First-principles data

tetragonal Sn₃Pt₄MgBa₂ (P4̄m2)
functional: DFT (r2SCAN)
absorption of a small sphere in water (400 to 700 nm): 27 μm²/μm³
absorption of a small sphere in water (700 to 1350 nm): 7.2 μm²/μm³

ScPt2Ga (P63/mmc)
functional: DFT (r2SCAN)
absorption of a small sphere in water (400 to 700 nm): 16 μm²/μm³
absorption of a small sphere in water (700 to 1350 nm): 6.8 μm²/μm³

orthorhombic Pt₃Ni (Pmm2)
functional: DFT (r2SCAN)
absorption of a small sphere in water (400 to 700 nm): 14 μm²/μm³
absorption of a small sphere in water (700 to 1350 nm): 2.7 μm²/μm³

tetragonal Ir₂UGe₂ (P4/nmm)
functional: DFT (r2SCAN)
absorption of a small sphere in water (400 to 700 nm): 15 μm²/μm³
absorption of a small sphere in water (700 to 1350 nm): 5.8 μm²/μm³